DFT results

MoTeSe in Pnma
functional: r2SCAN+rVV10, harmonic, at constant volume
harmonic heat capacity at 298 K by r2SCAN: 69.6 J/(mol K)

ZnAu₂F₈ in P2₁/c, #14
functional: DFT (r2SCAN)
S_vib(50 K): 41 J/(mol K)
S_vib(100 K): 107 J/(mol K)
S_vib(200 K): 219 J/(mol K)
S_vib(298 K): 305 J/(mol K)
S_vib(600 K): 477 J/(mol K)
S_vib(1000 K): 614 J/(mol K)

Ag₂In₂SeS₃ in C2, #5
functional: r2SCAN+rVV10
constant-volume heat capacity at 50 K: 79.2 J/(mol K)
constant-volume heat capacity at 100 K: 128.8 J/(mol K)
constant-volume heat capacity at 200 K: 172.8 J/(mol K)
constant-volume heat capacity at 298 K: 186.4 J/(mol K)
constant-volume heat capacity at 600 K: 196.0 J/(mol K)
constant-volume heat capacity at 1000 K: 198.4 J/(mol K)

TiCuGaGe in P4/nmm, #129
functional: DFT (r2SCAN)
distance to the convex hull: 50 meV/atom
cohesive energy (E_coh): 4.16 eV atom⁻¹
total density of states (TDOS) at E_F: 0.54 per eV per atom
band value of the electronic specific heat coefficient: 5.12 mJ/(mol K²)
density: 7.14 g cm⁻³